Simulation summary

HSEsol run on orthorhombic Zr3AlP [Cmcm] finished: volume of the unit cell = 400.5 Å³, number of formula units Z = 4
PBE0 run on Al2Ga2NAs3 [Cm] finished: unit cell volume = 307.5 Å³, number of formula units Z = 2
GGA-PBE run on orthorhombic IrRh [Pmmm] finished: cell volume = 85.62 Å³, number of atoms in the cell = 6
r2SCAN+rVV10 run on tetragonal Cd2GeSe4 [I-4] finished: unit-cell volume = 369.9 Å³, number of formula units Z = 2
GGA-PBEsol run on CrCo3S6 [R-3] finished: unit cell volume (hexagonal axes) = 422.6 Å³, number of atoms in the cell = 30
r²SCAN run on hexagonal TiGe2 [P6_222] finished: unit cell volume (Z = 3) = 142.1 Å³, volume per atom = 15.79 Å³
PET-OMat-S (machine-learned potential) run on zinc-blende InP finished: unit-cell volume = 211.7 Å³, number of atoms in the cell = 8, volume per atom = 26.46 Å³
optB88-vdW run on B2 MgAu finished: volume of the conventional unit cell = 35.95 Å³, number of atoms in the cell = 2, volume per atom = 17.97 Å³
r²SCAN run on Ti4VTe4 [I4/m] finished: cell volume (18 atoms) = 387.7 Å³, volume per atom = 21.54 Å³
r2SCAN+U run on orthorhombic LiPuO3 [Pnma] finished: unit cell volume = 252.6 Å³, number of atoms in the cell = 20, volume per atom = 12.63 Å³
r2SCAN+U run on monoclinic K2PuSnBr8 [P2/m] finished: unit cell volume (Z = 1) = 453.8 Å³
r2SCAN+rVV10 run on tetragonal VPdCuP2 [P-4m2] finished: unit cell volume (5 atoms) = 79.80 Å³, volume per atom = 15.96 Å³
SevenNet-l3i5 (machine-learned potential) run on Zr2NbSiO8 [Cmmm] finished: conventional cell volume (Z = 2) = 278.6 Å³
GGA-PBEsol run on K2FeGeTe4 [I-42m] finished: volume of the conventional unit cell (16 atoms) = 496.3 Å³
r²SCAN run on elpasolite K2NaScF6 finished: conventional cell volume (Z = 4) = 600.4 Å³, volume per atom = 15.01 Å³
GGA-PBEsol run on orthorhombic Ru2Pd3Pt3 [C222] finished: unit cell volume (16 atoms) = 229.4 Å³
GGA-PBE run on orthorhombic ZrWO5 [Cmcm] finished: conventional cell volume = 563.9 Å³, number of formula units Z = 4, volume per atom = 20.14 Å³
r²SCAN run on cubic RbBa3Sr4Ir4Ta4O24 [P-43m] finished: cell volume = 518.0 Å³, number of atoms in the cell = 40
MACE-MPA-0 (machine-learned potential) run on orthorhombic Mg2Zn3O5 [Imm2] finished: cell volume V = 246.6 Å³, number of formula units Z = 2
r2SCAN+rVV10 run on Pd5HgSb [P4/mmm] finished: unit cell volume = 120.1 Å³, number of formula units Z = 1
r²SCAN run on monoclinic CaV4O11 [C2/m] finished: unit cell volume = 412.8 Å³, number of atoms in the cell = 32
PET-OMAD-S (machine-learned potential) run on tetragonal Ca2AuCu4As3 [P-4m2] finished: volume of the conventional unit cell = 172.4 Å³, number of formula units Z = 1, volume per atom = 17.24 Å³
rev-vdW-DF2 run on monoclinic Hf5Pt3Si8 [Pm] finished: cell volume V = 263.4 Å³, number of atoms in the cell = 16
MACE-MPA-0 (machine-learned potential) run on Pt3Ga [I4/mcm] finished: unit cell volume (16 atoms) = 245.5 Å³, volume per atom = 15.34 Å³